cubic Ag(110) grown on orthorhombic BaMgF4(010) by r2SCAN+rVV10 (remark: this method failed a lab check: work of separation) → work of separation 0.506 J/m²